r2SCAN gives Ba1 Ca1 O6 Ti2 [No. 107] a cell volume of 249.4 Å³ and a number of atoms in the cell of 20.
r2SCAN gives Cd1 Na2 S4 Zr1 [No. 10] a cell volume (Z = 1) of 168.2 Å³.
PW91 predicts that Al1 Bi3 Ga4 P2 [No. 160] has a cell volume (hexagonal axes) of 858.1 Å³, a number of formula units Z of 3 and a volume per atom of 28.60 Å³.
r2SCAN predicts that Au7InGa3Rh3O14 [P-3] has a cell volume of 710.1 Å³ and a number of atoms in the cell of 56.
PBEsol predicts that Au2 Sn1 Sr1 [No. 166] has a cell volume (hexagonal axes) of 297.4 Å³ and a number of atoms in the cell of 12.
r²SCAN+U predicts that Cl8 Na1 Pb2 Pu1 [No. 10] has a cell volume of 371.9 Å³ and a number of formula units Z of 1.
MACE-MPA-0 (machine-learned potential) gives Co2 Ni5 Pd1 [No. 6] a cell volume of 92.80 Å³, a number of formula units Z of 1 and a volume per atom of 11.60 Å³.
r2SCAN predicts that Ga1 Ru3 Sc2 [No. 166] has a cell volume (hexagonal axes) of 295.2 Å³ and a number of formula units Z of 3.
HSE06 gives Mg1 S1 Se4 Zn4 [No. 5] a cell volume of 460.3 Å³, a number of formula units Z of 2 and a volume per atom of 23.02 Å³.
LAK gives Ca1 In2 Pb1 [No. 123] a cell volume (Z = 1) of 116.9 Å³.
HSE06 predicts that Cd3 Nb2 O8 [No. 64] has a cell volume of 759.2 Å³ and a number of atoms in the cell of 52.
CHGNet 0.3.0 (machine-learned potential) predicts that Ru7 Ti2 [No. 69] has a cell volume (36 atoms) of 534.9 Å³.
PBEsol gives EuPd2Si2 [P4/nmm] a cell volume (10 atoms) of 173.7 Å³ and a volume per atom of 17.37 Å³.
r²SCAN+D3(BJ)-ATM predicts that Hg2 S1 Te2 Zn1 [No. 119] has a cell volume (Z = 2) of 353.7 Å³.
r2SCAN predicts that Ga3 Mg5 Sn1 [No. 38] has a cell volume of 376.6 Å³ and a number of atoms in the cell of 18.
r2SCAN predicts that Co1 Ni2 [No. 164] has a cell volume of 31.74 Å³, a number of atoms in the cell of 3 and a volume per atom of 10.58 Å³.